Calculated properties

At the r2SCAN level, Ni7Sb3 in C2/m shows a ⟨q<sub>Bader</sub>⟩(Ni) of -0.11 e and a ⟨q<sub>Bader</sub>⟩(Sb) of 0.25 e.
According to HSE06, C<sub>14</sub>H<sub>14</sub>N<sub>4</sub>O<sub>2</sub> in P-1 has a calculated band gap E<sub>g</sub> of 4.84 eV.
At the PBEsol+DMFT at 600 K with a fixed double counting, paramagnetic level, AlMn<sub>2</sub>Nb<sub>2</sub> in C2/m (double counting: fixed, bands: pbesol, kelvin: 600) shows a DMFT bandgap E<sub>g</sub> in the PM phase of 0.0 eV, a DMFT mass enhancement of 2.66, a Sommerfeld constant per formula unit calculated within DMFT of 41.2 mJ/(mol K²), a maximum persistent local magnetic moment along one axis in the paramagnetic state (DMFT) of 1.71 Bohr magnetons and a largest single-axis instantaneous local moment from dynamical mean-field theory of 2.60 Bohr magnetons.
At the r2SCAN+rVV10 with HSE06 band edges level, hexagonal BN (0001)/orthorhombic CsO (011) shows a valence-band edge of BN above that of CsO of -3.85 eV and a conduction-band edge of BN above that of CsO of -1.56 eV.
At the r2SCAN+rVV10 level, CoPtS4 in P2/m shows an optical absorption per unit volume of a small spherical particle in water between 400 and 700 nm of 11 μm²/μm³ and an optical absorption per unit volume of a small spherical particle in water between 700 and 1350 nm of 6.4 μm²/μm³.
At the r2SCAN level, CuYZn in P-62m shows a wavelength of the reflectance dip of 630 nm and a dip reflectance of 47 %.
At the GFN1-xTB (tight binding) level, InGa3P3As in P3m1 shows a minimum optical phonon frequency ω<sub>min</sub> at the Γ point (imaginary modes negative) of 44.37 cm^-1.
At the r2SCAN+rVV10 level, BaIn<sub>2</sub>Te<sub>4</sub> in P4/nbm shows a calculated E<sub>g</sub> (direct) of 1.21 eV and a calculated E<sub>g</sub> (with SOC) of 0.97 eV.
According to r2SCAN with spin–orbit coupling, electrons in Y<sub>2</sub>Ge<sub>2</sub>O<sub>7</sub> (yttrium digermanate) in P4<sub>3</sub>2<sub>1</sub>2 has a largest ratio of power factor to scattering time at 300 K of 2.9 ×10¹⁰ W/(m K² s), a largest ratio of power factor to scattering time at 600 K of 8.0 ×10¹⁰ W/(m K² s) and a largest ratio of power factor to scattering time at 900 K of 14 ×10¹⁰ W/(m K² s).
At the r2SCAN+rVV10 level, CePu₂I₆ (cerium plutonium iodide) in C2/m, #12 shows a calculated E<sub>g</sub> (1L) of 0.00 eV and a calculated single-layer bandgap for one spin direction of 3.28 eV.
According to r2SCAN, Si<sub>4</sub>ThY<sub>2</sub> in Immm has an imaginary dielectric function ε<sub>2</sub> (interband only) at 3 eV of 12 and an imaginary dielectric function ε<sub>2</sub> (interband only) at 5 eV of 8.6.
At the r2SCAN+rVV10 level, hexagonal YCuO<sub>2</sub> (11-22)/cubic CdS (110), fit 2 shows an ideal work of separation of 0.934 J/m2, a shortest nearest-neighbor distance across the interface of 2.14 Å and an interfacial dipole energy of -0.679 eV.
According to r2SCAN with spin–orbit coupling, BaSnZn in P6<sub>3</sub>/mmc (remark: The undoped crystal's own electrons and holes change the coefficient by 10 μV/K or more up to 10²⁰ per cm³ at 300 K, up to 10²⁰ at 600 K and up to 10²¹ at 900 K, and the second set's often at heavier doping and lower temperature too. Those values, of which some even have their sign reversed, hang on the overlap, and on giving electrons and holes the same relaxation time. r2SCAN can close a real gap) has an intrinsic carrier density at 300 K of 3.2e+20 cm^-3, an intrinsic carrier density at 600 K of 3.6e+20 cm^-3 and an intrinsic carrier density at 900 K of 4.3e+20 cm^-3.
At the r2SCAN+rVV10 level, C<sub>40</sub>H<sub>24</sub>N<sub>2</sub>Ni<sub>2</sub>O<sub>10</sub> in P-1 shows an average Bader volume of N of 12.8 Å3, an average Bader volume of H of 6.2 Å3, an average Bader volume of Ni of 9.2 Å3, an average Bader volume of C of 10.3 Å3 and an average Bader volume of O of 15.9 Å3.
At the r2SCAN with spin–orbit coupling level, electrons in monoclinic Cu<sub>2</sub>S<sub>3</sub>Si (remark: The undoped crystal's own electrons and holes change the coefficient by 10 μV/K or more up to 10¹⁸ per cm³ at 900 K, and the second set's often at heavier doping and lower temperature too. Those values hang on the gap, and on giving electrons and holes the same relaxation time. r2SCAN usually makes a gap too narrow. HSE06 gives these bands a gap of 1.75 eV) shows a thermopower S with 1e+18 carriers/cm³ at 900 K of -532 uV/K, a thermopower S with 1e+19 carriers/cm³ at 900 K of -505 uV/K, a thermopower S with 1e+20 carriers/cm³ at 900 K of -312 uV/K and a thermopower S with 1e+21 carriers/cm³ at 900 K of -126 uV/K.
According to r2SCAN, Au<sub>3</sub>Ba<sub>2</sub>Ge in Pmm2 has a Ba 5p electron count per atom (filled states) of 6.0, an E<sub>F</sub>-referenced center of mass of the occupied Ba 5p partial DOS of -13.79 eV, an Au 5d electron count per atom (filled states) of 9.8, an E<sub>F</sub>-referenced center of mass of the occupied Au 5d partial DOS of -4.52 eV, a Ge 4s electron count per atom (filled states) of 1.7 and an E<sub>F</sub>-referenced center of mass of the occupied Ge 4s partial DOS of -8.25 eV.